Simulation summary

formula & symmetry & functional & volume of the conventional unit cell [Å³] & number of formula units Z & volume per atom [Å³] \\
\hline
LaCoCd5 & P4/mmm & HSE06 & 173.1 & 1 & 24.73 \\